Computed values

tetragonal MgMn8Al5S (space group #139) by DFT-r2SCAN → conventional cell volume (Z = 4) 871.8 Å³, volume per atom 14.53 Å³
MgCuSn (space group F-43m) by r²SCAN+SOC → cell volume (12 atoms) 235.7 Å³
monoclinic K4Cr5Se7S3 (space group #8) by DFT-r2SCAN → cell volume V 886.2 Å³, number of atoms in the cell 38
orthorhombic BaBiO2Cl (space group #63) by PET-MAD-S 1.6 (machine-learned potential) → unit-cell volume (20 atoms) 441.0 Å³